| Formula | Space group | Theory | ΔE$_{f}$ [eV per atom] |
|---|---|---|---|
| monoclinic In$_{5}$BiSe$_{9}$ | Cm | r2SCAN+D3(BJ) | -0.6 |
| BiCd2O2(AsO4) | Cmc21 | DFT (r2SCAN) | -1.4 |
| triclinic CuNpO$_{2}$(TeO$_{3}$)$_{2}$ | P$\bar{1}$ | r2SCAN+U+rVV10 | -1.7 |
| tetragonal Ru$_{4}$ZnP$_{2}$ | I4/mmm | DFT (r2SCAN) | -0.3 |
| BaPbGe2O6 | Fm-3m | DFT (r2SCAN) | -1.9 |
| monoclinic K$_{3}$PrBi$_{2}$Se$_{6}$ | C2/m | r2SCAN+rVV10 | -1.3 |
| orthorhombic ScZn$_{2}$In | Cmcm | DFT (r2SCAN) | -0.3 |
| trigonal FrCu$_{3}$SeS | P3m1 | r2SCAN+rVV10 | -0.5 |